At the r2SCAN level, CuBS2 (I-42d) shows a largest Pockels coefficient of 0.78 pm/V, a largest n3r of 16.9 pm/V and a largest n3r over the permittivity along the field of 1.87 pm/V.
According to r2SCAN, ZnBeSe2 (I-42d, #122) has a largest Pockels coefficient of 1.24 pm/V, a largest n3r of 18.3 pm/V and a largest n3r over the permittivity along the field of 2.12 pm/V.
According to r2SCAN and r2SCAN+rVV10, sulvanite-type Cu3VTe4 (P-43m) has a largest Pockels coefficient of 0.59 pm/V, a largest n3r of 20.6 pm/V, a largest n3r over the permittivity along the field of 1.80 pm/V and a refractive index of 3.266.
According to r2SCAN, K5ThF9 (Cmc21, #36) has a largest Pockels coefficient of 0.49 pm/V, a largest n3r of 1.43 pm/V and a largest n3r over the permittivity along the field of 0.12 pm/V.
At the r2SCAN level, ordered Mg0.2Zn0.8S (P3m1, #156) shows a largest Pockels coefficient of 1.23 pm/V, a largest n3r of 13.8 pm/V and a largest n3r over the permittivity along the field of 1.69 pm/V.
According to r2SCAN and r2SCAN+rVV10, CaLaPTe (R3m, #160) has a largest Pockels coefficient of 2.15 pm/V, a largest n3r of 51.7 pm/V and a largest n3r over the permittivity along the field of 3.00 pm/V.